{"compound": "SrRuO3", "space_group": "P-6m2", "method": "r2SCAN", "cell volume V (10 atoms) [Å³]": 132.5}
{"compound": "MgCdSe2", "space_group": "P-4m2", "method": "LDA", "cell volume V [Å³]": 106.7, "number of formula units Z": 1}
{"compound": "MoP4", "space_group": "C2/c", "method": "PBEsol", "volume of the unit cell (20 atoms) [Å³]": 319.2, "volume per atom [Å³]": 15.96}
{"compound": "Li2SrTa2S7", "space_group": "I4/mmm", "method": "PBE", "volume of the conventional unit cell (Z = 2) [Å³]": 500.8}
{"compound": "Ir2Pd2SbAs", "space_group": "P4mm", "method": "SevenNet-l3i5 (machine-learned potential)", "unit cell volume [Å³]": 103.5, "number of atoms in the cell": 6, "volume per atom [Å³]": 17.26}
{"compound": "TiTa3Co8", "space_group": "P-4m2", "method": "MACE-MPA-0 (machine-learned potential)", "cell volume (Z = 1) [Å³]": 152.0}
{"compound": "RbCaBi", "space_group": "P4/nmm", "method": "r2SCAN", "volume of the conventional unit cell (Z = 2) [Å³]": 258.1}
{"compound": "Ba4TeSe3", "space_group": "Pm-3m", "method": "MACE-MPA-0+D3(BJ) (machine-learned potential)", "unit-cell volume [Å³]": 301.2, "number of formula units Z": 1}
{"compound": "GaCl2F", "space_group": "P-1", "method": "r²SCAN+rVV10", "unit-cell volume [Å³]": 330.2, "number of formula units Z": 4}
{"compound": "Bi2Sb2STe5", "space_group": "R3m", "method": "r²SCAN+rVV10", "cell volume V (hexagonal axes) [Å³]": 966.1, "number of formula units Z": 3}
{"compound": "Co2Ni3Pd3", "space_group": "P2/m", "method": "SevenNet-l3i5 (machine-learned potential)", "cell volume V [Å³]": 101.7, "number of atoms in the cell": 8}
{"compound": "HfZr3Sb2", "space_group": "P1", "method": "r2SCAN", "unit cell volume [Å³]": 269.9, "number of formula units Z": 2}
{"compound": "Cs4RbAuO2Se", "space_group": "P4/mmm", "method": "HSE06", "volume of the unit cell [Å³]": 331.9, "number of atoms in the cell": 9, "volume per atom [Å³]": 36.88}
{"compound": "BaCo3Ru4O12", "space_group": "Im-3", "method": "PBE+U", "volume of the unit cell (Z = 2) [Å³]": 436.0}
{"compound": "Li2O", "space_group": "Fm-3m", "method": "BLYP", "unit cell volume (Z = 4) [Å³]": 99.84}
{"compound": "SrClBr", "space_group": "P4/nmm", "method": "PBEsol", "cell volume V [Å³]": 179.7, "number of formula units Z": 2}
{"compound": "Mg2Ti3O8", "space_group": "P63mc", "method": "r2SCAN", "unit-cell volume (26 atoms) [Å³]": 283.1}
{"compound": "Sc2Fe3Ga4", "space_group": "Fmmm", "method": "r2SCAN", "cell volume V [Å³]": 554.0, "number of formula units Z": 4}
{"compound": "2H-NbTe2", "method": "BEEF-vdW", "cell volume V [Å³]": 167.1, "number of atoms in the cell": 6, "volume per atom [Å³]": 27.85}
{"compound": "AgCuO2", "space_group": "R3", "method": "r2SCAN", "volume of the conventional unit cell (hexagonal axes, 36 atoms) [Å³]": 514.4}
{"compound": "Fe5Pt6Ge", "space_group": "Immm", "method": "r2SCAN", "unit cell volume (24 atoms) [Å³]": 338.2, "volume per atom [Å³]": 14.09}
{"compound": "ScGaN2", "space_group": "P4/mmm", "method": "PBEsol", "cell volume V [Å³]": 41.71, "number of formula units Z": 1}
{"compound": "GaIn4As3N2", "space_group": "Imm2", "method": "r2SCAN", "unit cell volume (20 atoms) [Å³]": 425.9, "volume per atom [Å³]": 21.30}
{"compound": "stannite Cu2ZnGeSe4", "space_group": "I-42m", "method": "r²SCAN+rVV10", "unit cell volume (Z = 2) [Å³]": 343.4, "volume per atom [Å³]": 21.46}
{"compound": "GaN", "space_group": "P-6m2", "method": "MACE-MPA-0 (machine-learned potential)", "unit cell volume [Å³]": 20.30, "number of formula units Z": 1}
{"compound": "Ba3Ga4O9", "space_group": "R-3m", "method": "MACE-MPA-0 (machine-learned potential)", "unit cell volume (hexagonal axes) [Å³]": 638.7, "number of formula units Z": 3}
{"compound": "Al5P4Sb", "space_group": "Imm2", "method": "GFN1-xTB (tight binding)", "unit cell volume [Å³]": 439.0, "number of atoms in the cell": 20, "volume per atom [Å³]": 21.95}
{"compound": "SrLaFe4Si4", "space_group": "P4/mmm", "method": "r2SCAN", "volume of the unit cell [Å³]": 173.7, "number of formula units Z": 1}
{"compound": "BaAg2Sb4", "space_group": "Fddd", "method": "r2SCAN", "remark": "doubtful: it relaxed to a cell whose proportions differ from the given one's by over 8%", "unit cell volume (56 atoms) [Å³]": 1806}
{"compound": "MnNi4", "space_group": "I4/m", "method": "PBEsol", "unit cell volume [Å³]": 105.6, "number of formula units Z": 2}
{"compound": "Mn3FeCo4", "space_group": "P4/mmm", "method": "PBEsol", "unit cell volume [Å³]": 88.75, "number of formula units Z": 1, "volume per atom [Å³]": 11.09}
{"compound": "B1 CdO", "method": "rSCAN", "unit cell volume [Å³]": 103.9, "number of atoms in the cell": 8, "volume per atom [Å³]": 12.99}